Compound & Space group & Functional & Remark & B/G ratio & Speed of longitudinal sound waves [km/s] & vt [km/s] & Average elastic wave velocity vm [km/s] & TD [K] & Minimum lattice thermal conductivity [W m⁻¹ K⁻¹] \\
\hline
tetragonal La₃Sc & I4/mmm & r2SCAN meta-GGA & metallic, and in good metals electrons carry most of the heat & 1.61 & 3.10 & 1.81 & 2.01 & 185 & 0.36 \\
monoclinic MnW₂Se₂S₄ & Pc & r2SCAN+rVV10 & - & 1.52 & 3.69 & 2.19 & 2.42 & 271 & 0.64 \\
cubic K₇LiSi₈ & Pa3̄ & r2SCAN meta-GGA & - & 1.91 & 4.36 & 2.42 & 2.70 & 257 & 0.52 \\
orthorhombic Ba(ClO₄)₂ & Fddd & r2SCAN meta-GGA & - & 2.58 & 4.10 & 2.07 & 2.32 & 287 & 0.79 \\
hexagonal HfOsSi & P6̄2m & r2SCAN meta-GGA & metallic, and in good metals electrons carry most of the heat & 1.85 & 5.37 & 3.01 & 3.35 & 399 & 1.0 \\
tetragonal Sr₃Ca₁₂Mg & P4/mmm & r2SCAN meta-GGA & metallic, and in good metals electrons carry most of the heat & 2.22 & 3.84 & 2.04 & 2.28 & 192 & 0.35 \\
monoclinic AsN & C2/m & r2SCAN+rVV10 & - & 1.40 & 3.14 & 1.90 & 2.10 & 219 & 0.47 \\
CaMg2(PO4)2 & P-3 & r2SCAN meta-GGA & - & 2.77 & 7.09 & 3.50 & 3.93 & 493 & 1.4 \\
tetragonal La₂Cu₆P₅ & I4/mmm & r2SCAN meta-GGA & metallic, and in good metals electrons carry most of the heat & 2.49 & 5.05 & 2.58 & 2.89 & 340 & 0.88 \\
orthorhombic YSbTe & Pnma & r2SCAN+rVV10 & - & 1.57 & 4.24 & 2.49 & 2.76 & 270 & 0.55 \\
Ba4SrCa2 & R-3m & r2SCAN meta-GGA & - & 1.51 & 2.58 & 1.53 & 1.70 & 132 & 0.21 \\
monoclinic BaIn₃Bi₂ & C2/m & r2SCAN+rVV10 & metallic, and in good metals electrons carry most of the heat & 2.36 & 2.55 & 1.33 & 1.48 & 139 & 0.29 \\
hexagonal Zr₅CoBi₃ & P6₃/mcm & r2SCAN meta-GGA & metallic, and in good metals electrons carry most of the heat & 1.82 & 4.37 & 2.46 & 2.74 & 291 & 0.66 \\
cubic HfW₂O₈ & - & r2SCAN meta-GGA & - & 2.98 & 5.06 & 2.43 & 2.74 & 314 & 0.82 \\
tetragonal TaPd₄Pt₄ & I4/mmm & r2SCAN meta-GGA & metallic, and in good metals electrons carry most of the heat & 3.06 & 4.45 & 2.12 & 2.39 & 287 & 0.79 \\
monoclinic Mg₈Sn₂Bi & C2/m & r2SCAN meta-GGA & metallic, and in good metals electrons carry most of the heat & 2.10 & 3.86 & 2.08 & 2.32 & 241 & 0.54 \\
monoclinic SiBr₃ & C2/m & r2SCAN+rVV10 & - & 1.60 & 2.19 & 1.28 & 1.42 & 132 & 0.26 \\
TaBS & R-3m & r2SCAN+rVV10 & metallic, and in good metals electrons carry most of the heat & 1.57 & 4.21 & 2.47 & 2.74 & 339 & 0.88 \\
tetragonal Mg₄Pd₅Ga & P4/mmm & r2SCAN meta-GGA & metallic, and in good metals electrons carry most of the heat & 3.65 & 4.51 & 2.02 & 2.28 & 272 & 0.77 \\
hexagonal Ba₃Zn₅ & P6₃/mmc & r2SCAN meta-GGA & metallic, and in good metals electrons carry most of the heat & 2.28 & 3.01 & 1.58 & 1.77 & 174 & 0.38 \\
orthorhombic TlGeS₂ & Pnma & r2SCAN+rVV10 & - & 1.99 & 2.67 & 1.46 & 1.63 & 165 & 0.36 \\
orthorhombic Ba₂HfO₄ & Pbam & r2SCAN meta-GGA & - & 2.39 & 4.77 & 2.47 & 2.77 & 322 & 0.82 \\
rhombohedral Sc₄Pd₃Pt & R3̄m & r2SCAN meta-GGA & metallic, and in good metals electrons carry most of the heat & 3.12 & 4.77 & 2.26 & 2.54 & 290 & 0.76 \\
rhombohedral Mg₄Ag₂Al & R3̄m & r2SCAN meta-GGA & metallic, and in good metals electrons carry most of the heat & 3.37 & 4.32 & 1.99 & 2.24 & 246 & 0.63 \\